Computed values

[r2SCAN+U] CsFe2F6 (C2/m): nearest neighbours (Fe–F) = 1.93 Å, nearest neighbours (Cs–F) = 3.15 Å